Nb2WHf2N5 [Immm] / DFT-PBE / cell volume V: 219.9 Å³ / number of formula units Z: 2